r²SCAN+U predicts that Li2Ni2MnO5 [C2/m] has a volume of the conventional unit cell (20 atoms) of 173.6 Å³. WC gives CsNaSn<sub>2</sub>Sb<sub>2</sub> [P-3m1] a volume of the conventional unit cell of 208.5 Å³ and a number of formula units Z of 1.